| Crystal | Space group | Method | Result |
|---|---|---|---|
| Sr3MgGeN4 | Pnna, No. 52 | r²SCAN | electron polaron coupling constant α 1.21; stabilisation energy of the electron polaron 61 meV; electron polaron mass 0.38 m_e; hole–LO-phonon Fröhlich coupling α_h 2.46; binding energy E_pol of a hole polaron 127 meV; effective mass of the hole polaron 2.1 m_e |
| Na2Ca11Mg21Pt2O36 | Cm, No. 8 | PBE0 | average volume per atom 10.9 Å³ per atom |
| Ce3PuN6 | P-1 | r²SCAN | m_e* at 5° from b 12 m_e; effective mass of electrons at an angle of 15° to the crystallographic a axis 16 m_e; electron effective mass at 14° from the normal to the ab plane 44 m_e |
| Rb2Mg(CO3)2 | R-3m, No. 166 | r²SCAN | unsigned quadrupole coupling constant (QCC) of O 8.30 MHz; maximum oxygen nuclear quadrupole resonance (NQR) frequency 2.21 MHz |